Formula & Symmetry & Case & Theory & Result \\
\hline
BaSr3Ni4Si4 & I4mm & at 3 GPa & DFT-PBEsol & density of electronic states g(E) within roughly 0.4 eV on either side of the Fermi level 0.694 states/eV per atom \\
rhombohedral Rb₂Zn(SeO₃)₂ & R3̄m, no. 166 & - & DFT-r2SCAN & 2p-projected electron count per O site in the occupied bands 5.0; DOS-weighted average of E − E_VBM over occupied O 2p states -2.23 eV \\